We ran r²SCAN on Zr6RhZn (No. 148) and found that its interband ε2 (0.5 eV) is 94, its interband ε2 (0.75 eV) is 71, its interband ε2 (1 eV) is 48, its interband ε2 (1.25 eV) is 42, its interband ε2 (1.5 eV) is 37 and its interband ε2 (2 eV) is 27.
When LaY3Se6 (No. 11) is calculated with r²SCAN+rVV10, the distance to the next valence band is 0.38 eV.
When BaNbSbO6 (No. 163) (calculated at 600 K) is calculated with r²SCAN, the median free path (heat carriers) is 6.6 nm, the median speed (heat carriers) is 2.6 km/s and the median lifetime (heat carriers) is 2.7 ps.
We ran r²SCAN on the La 3d core level of La(CN2)F (Cmcm) (reference: fcc lanthanum, in space group 225) and found that its initial state part of the shift is -1.72 eV.
When TaW4Si10 (No. 139) is calculated with r²SCAN, the states at the Fermi level is 0.14 per eV per atom.
We ran rVV10 on ZrP2O6F2 (No. 164) ((0001)-plane biaxial strain: +2%) and found that its lowest optical phonon at the zone centre (negative if imaginary) is 54.06 cm⁻¹.
We ran r²SCAN+rVV10 on the (11-20) surface of RaZrS3 (P63/mmc) and found that its surface energy is 0.55 J/m².
When the Ag2GeO3(010)/TiO2(101) [P42/mnm] interface is calculated with r²SCAN+rVV10 with HSE06 band edges, the valence offset (film less substrate) is 0.25 eV and the conduction offset (film less substrate) is -1.89 eV.